Calculations on Cd1 Mg30 O32 Zn1 in P4/mmm with r2SCAN yield an energy above hull of 17 meV/atom, a cohesive energy of 5.12 eV/atom and a density of 3.89 g/cm³.

With r2SCAN+rVV10, we obtain for C14H18CuIN4S2 in C2/c an energy above hull of 175 meV/atom, a cohesive energy of 4.60 eV/atom, a density of 1.98 g/cm³ and a formation energy with spin-orbit coupling of -0.079 eV/atom.

Calculations on C7H5BiMoO2 in C2/c with r2SCAN+rVV10 yield an energy above hull of 313 meV/atom, a cohesive energy of 5.19 eV/atom, a density of 3.53 g/cm³ and a formation energy with spin-orbit coupling of -0.190 eV/atom.

With r2SCAN, we obtain for double perovskite NaLa2RuO6 an energy above hull of 0.0 meV/atom, a cohesive energy of 5.87 eV/atom and a density of 6.20 g/cm³.

With r2SCAN+U, we obtain for Dy1 Na1 Ni1 O6 W1 in P21 (remark: 4f levels left out) an energy above hull of 2 meV/atom, a density of 7.70 g/cm³ and a net moment without 4f moments of 0.00 μB per formula unit.

With r2SCAN+rVV10, we obtain for Br2 Ge1 Se1 in Pnna an energy above hull of 12 meV/atom, a cohesive energy of 2.95 eV/atom and a density of 4.12 g/cm³.

With r2SCAN, we obtain for Cr1 Rb1 S3 V1 in P21/m an energy above hull of 41 meV/atom, a cohesive energy of 4.17 eV/atom and a density of 3.62 g/cm³.

Calculations on Li2 P2 Th1 in P-3m1 with r2SCAN yield an energy above hull of 0.0 meV/atom, a cohesive energy of 4.40 eV/atom, a density of 4.92 g/cm³ and a formation energy with spin-orbit coupling of -1.231 eV/atom.